Crystal	Space group	Theory	Result
In2GaSb3	P3m1	DFT-PBE	volume of the conventional unit cell 412.7 Å³; number of formula units Z 2
Fr2NaTlF6	Fm-3m	PET-MAD-S 1.6 (machine-learned potential)	volume of the conventional unit cell 747.5 Å³; number of formula units Z 4
cyclohexaselenium (Se)	-	DFT (LDA)	volume of the conventional unit cell (hexagonal axes, 18 atoms) 422.5 Å³
KPrO₂	R3̄m, no. 166	MACE-MPA-0 (machine-learned potential)	volume of the conventional unit cell (hexagonal axes, Z = 3) 224.7 Å³
NaCu3O2	P-3m1	AM05	volume of the conventional unit cell 88.98 Å³; number of formula units Z 1
Na₈UO₆	R3̄, no. 148	DFT-r2SCAN	volume of the conventional unit cell (hexagonal axes, Z = 3) 616.0 Å³
Mg2HgZnS4	Pm	PET-MAD-S 1.6 (machine-learned potential)	volume of the conventional unit cell (8 atoms) 181.3 Å³
tetradymite-type Sb₂SeTe₂	-	r2SCAN+rVV10	volume of the conventional unit cell (hexagonal axes, Z = 3) 465.7 Å³; volume per atom 31.05 Å³
H₄NI	P4/nmm, no. 129	HSE06+D3	volume of the conventional unit cell (Z = 2) 165.6 Å³
Ni₅O₈	Imm2, no. 44	r2SCAN+U	volume of the conventional unit cell (Z = 2) 261.8 Å³; volume per atom 10.07 Å³
HfCr₃Al₂C₂	P3m1, no. 156	DFT-r2SCAN	volume of the conventional unit cell (Z = 1) 97.65 Å³
In₃Al₂As₂Sb₃	R3m, no. 160	DFT-PBE	volume of the conventional unit cell (hexagonal axes) 931.6 Å³; number of formula units Z 3; volume per atom 31.05 Å³